- SrLaAgSe3 (space group Pnma, no. 62): r²SCAN with spin–orbit coupling energy separation of the spin-split valence bands 0.00 meV, k-linear spin-splitting coefficient of the valence band 0.00 eV Å, spin splitting of the conduction band 0.00 meV, linear spin-splitting coefficient of the conduction band 0.00 eV Å
- Rb6Zn2O5 (space group C2/m, no. 12): r²SCAN with spin–orbit coupling energy separation of the spin-split valence bands 0.00 meV, k-linear spin-splitting coefficient of the valence band 0.00 eV Å, spin splitting of the conduction band 0.00 meV, linear spin-splitting coefficient of the conduction band 0.00 eV Å
- Li3Lu(BO3)2 (space group P2_1/c, no. 14): r²SCAN with spin–orbit coupling energy separation of the spin-split valence bands 0.00 meV, k-linear spin-splitting coefficient of the valence band 0.00 eV Å, spin splitting of the conduction band 0.00 meV, linear spin-splitting coefficient of the conduction band 0.00 eV Å
- AcBiO4 (space group I4_1/a, no. 88): r²SCAN with spin–orbit coupling energy separation of the spin-split valence bands 0.00 meV, k-linear spin-splitting coefficient of the valence band 0.00 eV Å, spin splitting of the conduction band 0.00 meV, linear spin-splitting coefficient of the conduction band 0.00 eV Å
- K2Li2ZrSe4 (space group C2/m, no. 12): r²SCAN with spin–orbit coupling energy separation of the spin-split valence bands 0.00 meV, k-linear spin-splitting coefficient of the valence band 0.00 eV Å, spin splitting of the conduction band 0.00 meV, linear spin-splitting coefficient of the conduction band 0.00 eV Å
- C2H7ClN4S (space group P2_1/c, no. 14): r²SCAN with spin–orbit coupling energy separation of the spin-split valence bands 0.00 meV, k-linear spin-splitting coefficient of the valence band 0.00 eV Å, spin splitting of the conduction band 0.00 meV, linear spin-splitting coefficient of the conduction band 0.00 eV Å
- BaAg2SiTe2S2 (space group C2): r²SCAN with spin–orbit coupling energy separation of the spin-split valence bands 0.00 meV, k-linear spin-splitting coefficient of the valence band 0.08 eV Å, spin splitting of the conduction band 5 meV, linear spin-splitting coefficient of the conduction band 0.19 eV Å
- LiBa2Al(CN2)4 (space group P2_12_12_1, no. 19): r²SCAN with spin–orbit coupling energy separation of the spin-split valence bands 1 meV, spin splitting of the conduction band 0.00 meV
- RbYTiS4 (space group P2_1/m, no. 11): r²SCAN with spin–orbit coupling energy separation of the spin-split valence bands 0.00 meV, k-linear spin-splitting coefficient of the valence band 0.00 eV Å, spin splitting of the conduction band 0.00 meV, linear spin-splitting coefficient of the conduction band 0.00 eV Å
- Sr5As2P6 (space group C2/m): r²SCAN with spin–orbit coupling energy separation of the spin-split valence bands 0.00 meV, k-linear spin-splitting coefficient of the valence band 0.00 eV Å, spin splitting of the conduction band 0.00 meV, linear spin-splitting coefficient of the conduction band 0.00 eV Å
- (NH4)3Zr2(SO4)F9·2H2O (space group C2/m): r²SCAN with spin–orbit coupling energy separation of the spin-split valence bands 0.00 meV, k-linear spin-splitting coefficient of the valence band 0.00 eV Å, spin splitting of the conduction band 0.00 meV, linear spin-splitting coefficient of the conduction band 0.00 eV Å
- C8H6BrN (space group P-1): r²SCAN with spin–orbit coupling energy separation of the spin-split valence bands 0.00 meV, k-linear spin-splitting coefficient of the valence band 0.00 eV Å, spin splitting of the conduction band 0.00 meV, linear spin-splitting coefficient of the conduction band 0.00 eV Å
- C7H4BrN (space group P2_1/c, no. 14): r²SCAN with spin–orbit coupling energy separation of the spin-split valence bands 0.00 meV, k-linear spin-splitting coefficient of the valence band 0.00 eV Å, spin splitting of the conduction band 0.00 meV, linear spin-splitting coefficient of the conduction band 0.00 eV Å
- Pb2Bi2Te4S (space group P-3m1, no. 164): r²SCAN with spin–orbit coupling energy separation of the spin-split valence bands 0.00 meV, k-linear spin-splitting coefficient of the valence band 0.00 eV Å, spin splitting of the conduction band 0.00 meV, linear spin-splitting coefficient of the conduction band 0.00 eV Å
- C6H10N6O4 (space group P-1): r²SCAN with spin–orbit coupling energy separation of the spin-split valence bands 0.00 meV, k-linear spin-splitting coefficient of the valence band 0.00 eV Å, spin splitting of the conduction band 0.00 meV, linear spin-splitting coefficient of the conduction band 0.00 eV Å
- C14H20N2O2S (space group P2_1, no. 4): r²SCAN with spin–orbit coupling energy separation of the spin-split valence bands 0.00 meV, spin splitting of the conduction band 0.00 meV
- C6H10N2Na2O10S2Zn (space group P21/c): r²SCAN with spin–orbit coupling energy separation of the spin-split valence bands 0.00 meV, k-linear spin-splitting coefficient of the valence band 0.00 eV Å, spin splitting of the conduction band 0.00 meV, linear spin-splitting coefficient of the conduction band 0.00 eV Å
- K2Au2P2Se6 (space group C2/m, no. 12): r²SCAN with spin–orbit coupling energy separation of the spin-split valence bands 0.00 meV, k-linear spin-splitting coefficient of the valence band 0.00 eV Å, spin splitting of the conduction band 0.00 meV, linear spin-splitting coefficient of the conduction band 0.00 eV Å
- Ca2PtO4 (space group Pbam): r²SCAN with spin–orbit coupling energy separation of the spin-split valence bands 0.00 meV, k-linear spin-splitting coefficient of the valence band 0.00 eV Å, spin splitting of the conduction band 0.00 meV, linear spin-splitting coefficient of the conduction band 0.00 eV Å
- Sb2(SO4)3 (space group R-3, no. 148): r²SCAN with spin–orbit coupling energy separation of the spin-split valence bands 0.00 meV, k-linear spin-splitting coefficient of the valence band 0.00 eV Å, spin splitting of the conduction band 0.00 meV, linear spin-splitting coefficient of the conduction band 0.00 eV Å
- C6H12N2O8S3Zn (space group P21): r²SCAN with spin–orbit coupling energy separation of the spin-split valence bands 2 meV, spin splitting of the conduction band 2 meV
- ferroelectric CsH2PO4: r²SCAN with spin–orbit coupling energy separation of the spin-split valence bands 0.00 meV, spin splitting of the conduction band 0.00 meV
- C28H46Li2N4 (space group P-1): r²SCAN with spin–orbit coupling energy separation of the spin-split valence bands 0.00 meV, k-linear spin-splitting coefficient of the valence band 0.00 eV Å, spin splitting of the conduction band 0.00 meV, linear spin-splitting coefficient of the conduction band 0.00 eV Å
- C14H10S5 (space group P-1, no. 2): r²SCAN with spin–orbit coupling energy separation of the spin-split valence bands 0.00 meV, k-linear spin-splitting coefficient of the valence band 0.00 eV Å, spin splitting of the conduction band 0.00 meV, linear spin-splitting coefficient of the conduction band 0.00 eV Å